First-principles data

Crystal & Symmetry & System & Functional & Remark & Result \\
\hline
Sn2OF5 & C2/m & electron transport & r2SCAN with spin–orbit coupling & - & thermopower at 300 K for a doping level of 1e+18 cm⁻³ -405 μV K⁻¹; thermopower at 300 K for a doping level of 1e+19 cm⁻³ -214 μV K⁻¹; thermopower at 300 K for a doping level of 1e+20 cm⁻³ -70 μV K⁻¹ \\
BaSr4S5 & Immm & electron transport & r2SCAN with spin–orbit coupling & - & thermopower at 300 K for a doping level of 1e+18 cm⁻³ -500 μV K⁻¹; thermopower at 300 K for a doping level of 1e+19 cm⁻³ -304 μV K⁻¹; thermopower at 300 K for a doping level of 1e+20 cm⁻³ -125 μV K⁻¹; thermopower at 300 K for a doping level of 1e+21 cm⁻³ -34 μV K⁻¹ \\
LiBeBO3 & P-1 & electrons & r2SCAN with spin–orbit coupling & - & thermopower at 300 K for a doping level of 1e+18 cm⁻³ -440 μV K⁻¹; thermopower at 300 K for a doping level of 1e+19 cm⁻³ -247 μV K⁻¹; thermopower at 300 K for a doping level of 1e+20 cm⁻³ -89 μV K⁻¹; thermopower at 300 K for a doping level of 1e+21 cm⁻³ -36 μV K⁻¹ \\
C12H8FeN10 & C2/m & electrons & HSE06 with spin–orbit coupling & The electrons are so heavy that they may hop rather than move in bands, which the calculation assumes & thermopower at 300 K for a doping level of 1e+18 cm⁻³ -702 μV K⁻¹; thermopower at 300 K for a doping level of 1e+19 cm⁻³ -504 μV K⁻¹; thermopower at 300 K for a doping level of 1e+20 cm⁻³ -306 μV K⁻¹; thermopower at 300 K for a doping level of 1e+21 cm⁻³ -114 μV K⁻¹ \\
TlBSe3 & Cc & electron transport & HSE06 with spin–orbit coupling & - & thermopower at 300 K for a doping level of 1e+18 cm⁻³ -420 μV K⁻¹; thermopower at 300 K for a doping level of 1e+19 cm⁻³ -232 μV K⁻¹; thermopower at 300 K for a doping level of 1e+20 cm⁻³ -88 μV K⁻¹; thermopower at 300 K for a doping level of 1e+21 cm⁻³ -34 μV K⁻¹ \\
Sr3CaSn4O12 & Pm & hole transport & HSE06 with spin–orbit coupling & - & thermopower at 300 K for a doping level of 1e+18 cm⁻³ 680 μV K⁻¹; thermopower at 300 K for a doping level of 1e+19 cm⁻³ 482 μV K⁻¹; thermopower at 300 K for a doping level of 1e+20 cm⁻³ 290 μV K⁻¹; thermopower at 300 K for a doping level of 1e+21 cm⁻³ 125 μV K⁻¹ \\
Bi2TeS5 & Cmcm & electron transport & HSE06 with spin–orbit coupling & - & thermopower at 300 K for a doping level of 1e+18 cm⁻³ -463 μV K⁻¹; thermopower at 300 K for a doping level of 1e+19 cm⁻³ -265 μV K⁻¹; thermopower at 300 K for a doping level of 1e+20 cm⁻³ -82 μV K⁻¹; thermopower at 300 K for a doping level of 1e+21 cm⁻³ -8 μV K⁻¹ \\
LaY2In3Te6 & C2/m & electron transport & r2SCAN with spin–orbit coupling & The undoped crystal's own electrons and holes change the coefficient by 10 μV/K or more up to 10¹⁸ per cm³ at 300 K, up to 10²⁰ at 600 K and up to 10²⁰ at 900 K, and the second set's often at heavier doping and lower temperature too. Those values, of which some even have their sign reversed, hang on the gap, and on giving electrons and holes the same relaxation time. r2SCAN usually makes a gap too narrow. HSE06 gives these bands a gap of 0.28 eV & thermopower at 300 K for a doping level of 1e+18 cm⁻³ -257 μV K⁻¹; thermopower at 300 K for a doping level of 1e+19 cm⁻³ -383 μV K⁻¹; thermopower at 300 K for a doping level of 1e+20 cm⁻³ -203 μV K⁻¹; thermopower at 300 K for a doping level of 1e+21 cm⁻³ -56 μV K⁻¹ \\